Simulation summary

[r²SCAN] BaSrAuO3 [C2/m, monoclinic]: longitudinal sound velocity = 4.37 km s⁻¹, S-wave velocity V_S = 2.32 km s⁻¹, average sound velocity = 2.59 km s⁻¹, characteristic Debye temperature Θ = 299 K, theoretical minimum κ_L = 0.75 W m-1 K-1
[r²SCAN] Ca3Cu2Ga9 [Immm, orthorhombic] (remark: metallic, and in good metals electrons carry most of the heat): longitudinal sound velocity = 4.76 km s⁻¹, S-wave velocity V_S = 2.83 km s⁻¹, average sound velocity = 3.13 km s⁻¹, characteristic Debye temperature Θ = 355 K, theoretical minimum κ_L = 0.84 W m-1 K-1
[r2SCAN+rVV10] Ba8BiP4 [C2/m] (remark: metallic, and in good metals electrons carry most of the heat): longitudinal sound velocity = 2.59 km s⁻¹, S-wave velocity V_S = 1.25 km s⁻¹, average sound velocity = 1.41 km s⁻¹, characteristic Debye temperature Θ = 115 K, theoretical minimum κ_L = 0.21 W m-1 K-1